hexagonal intermetallic SrPdIn [No. 187], neutral strontium vacancy defect, 36-atom simulation cell, with respect to the elemental phases by MACE-MPA-0 (machine-learned potential) → ΔE_f 2.22 eV
CdZn4Se4Te [R3m] by DFT-PBEsol → calculated band-gap energy 0.00 eV
ScGeSbO6 [P42nm], Ge on Sb's site by r2SCAN with HSE06 band edges (remark: further charges may be stable) → E(0/-) - E_VBM 0.97 eV, E_CBM - E(0/-) 2.82 eV
orthorhombic strontium bismuth zinc oxide Sr2BiZnO5 [No. 36] by DFT-r2SCAN → lightness in the CIE L*a*b* color space 45, color coordinate a* 0.00, CIELAB yellow-blue coordinate b* -4, C* (CIELAB color) 4
tetragonal silver copper niobium selenide AgCu2NbSe4 [No. 111] by GW (G₀W₀@r2SCAN) → quasiparticle weight at the valence band maximum 0.74, Z factor at the conduction band edge 0.75
Mn5Si3-type Zr5Si3, (0001) face by RPBE → H adsorption energy (RPBE) -1.31 eV
monoclinic cesium samarium erbium selenide Cs3SmEr2Se6 [No. 12] by r2SCAN+rVV10 → VB1–VB2 splitting 0.00 eV
tetragonal cadmium silver tin telluride CdAg2SnTe4 [No. 121] by MACE-MPA-0 (machine-learned potential) → single-crystal elastic constant C44 14.76 GPa, isotropic Poisson ratio (VRH) 0.360, longitudinal sound velocity v_l (polycrystalline) 2.882 km s⁻¹, transverse wave speed c_T in a polycrystalline solid 1.348 km s⁻¹, Debye temperature (elastic) 138.1 K
rhombohedral InGeTe3 [No. 148] by r2SCAN+rVV10 → Ge quadrupolar coupling magnitude 22.5 MHz, highest Ge NQR frequency 3.74 MHz, principal EFG component V_zz at the Te site 37.8 ×10²¹ V/m², tellurium electric field gradient (EFG) asymmetry parameter 0.06
monoclinic TlGdP2Se6 [No. 4] by r2SCAN+rVV10 → magnetic polarization J 0.31 T
tetragonal hafnium zirconium lead oxide Hf2ZrPbO8 [No. 82] by SevenNet-l3i5 (machine-learned potential) (remark: doubtful: the cell and its end members may not have kept one structure) → enthalpy of mixing ΔH_mix from the I-42m end members Zr3PbO8 and Hf3PbO8 -0.716 meV per atom
tetragonal intermetallic In5Bi3 [No. 140] by r2SCAN+rVV10 → nearest-neighbour bond length d(In–Bi) 3.18 Å
monoclinic hafnium vanadium selenide Hf2VSe6 [No. 12] by r2SCAN+rVV10 → nearest-neighbour bond length d(V–Se) 2.55 Å, nearest-neighbour bond length d(Hf–Se) 2.61 Å
La6OsI10 [P-1], (001) surface, ending in I over I and I by r2SCAN+rVV10 → change in distance of the outermost I atoms from the slab midplane on relaxation 0.00 Å
orthorhombic intermetallic NiPt2Zn [No. 65] by DFT-r2SCAN → real part of the dielectric constant at a wavelength of 633 nm -6.6, imaginary part of the dielectric function at 633 nm 21
monoclinic lanthanum tungsten oxide La5W2O12 [No. 12] by r2SCAN+U → C44 46.9 GPa, C55 62.3 GPa, C66 52.5 GPa, C15 4.1 GPa, C25 2.7 GPa, C35 -0.3 GPa